First-principles data

[r²SCAN] CrRh6Au (P4/mmm, tetragonal): cell volume = 112.4 Å³, number of formula units Z = 1, volume per atom = 14.05 Å³
[PET-OMat-S (machine-learned potential)] SiGe2 (Fddd, orthorhombic) (remark: doubtful: it relaxed to a cell whose proportions differ from the given one's by over 8%): unit cell volume (24 atoms) = 434.9 Å³